Simulation summary

With vdW-DF-cx, we obtain for O12Sb3Sn2Ta in P1, no. 1 (remark: doubtful: it includes the strain energy of another functional's geometry) an enthalpy of formation of -1.69 eV per atom.

With DFT-r2SCAN, we obtain for PbCrOsO6 in P312 a mean atomic volume of 13.2 Å^3/atom.